Simulation summary

OsB₂(110) with a Zn(0001) overlayer | r²SCAN+rVV10 | ideal work of separation (W_sep): 1.94 J m⁻² | W_ad (capped at 2γ_metal): 1.15 J m⁻² | Young's contact angle: 0 deg | metal–substrate distance: 1.91 Å